Calculated properties

compound & symmetry & theory & result \\
\hline
Y$_{2}$CrN & R$\bar{3}$m & r2SCAN meta-GGA & lowest optical phonon frequency at Γ (imaginary shown as negative) 73.25 cm-1 \\
KAgPuCl$_{5}$ & C2/c & r2SCAN+rVV10 & Pu magnetic moment 4.70 μ_B \\